Calculated properties

| Crystal | Symmetry | Functional | Remark | Result |
|---|---|---|---|---|
| Fe22O40Zn7 | P1 | r2SCAN+U | - | decomposition energy (negative if stable) 23 meV/atom |
| O9Sb2Sr4 | P2_1/c | r²SCAN | - | decomposition energy (negative if stable) 28 meV/atom |
| AsTe2 | C2 | r2SCAN+rVV10 | with spin-orbit coupling | decomposition energy (negative if stable) 31 meV/atom |
| Ag2HfIrO5 | P1 | r²SCAN | - | decomposition energy (negative if stable) 50 meV/atom; electronic DOS g(E_F) 0.15 per eV per atom |
| Hf3O12Pb4Ti | Pm | r²SCAN | with spin-orbit coupling | decomposition energy (negative if stable) 31 meV/atom |
| AuSbSr2 | Fm-3m | r²SCAN | with spin-orbit coupling | decomposition energy (negative if stable) 33 meV/atom |
| Co6Cu3LiO12 | P-31m | r²SCAN | - | decomposition energy (negative if stable) 62 meV/atom; electronic DOS g(E_F) 0.41 per eV per atom |
| RbK2LiGe2Si2 | Pnma | r²SCAN | - | decomposition energy (negative if stable) 3 meV/atom; E_coh per atom 2.89 eV per atom |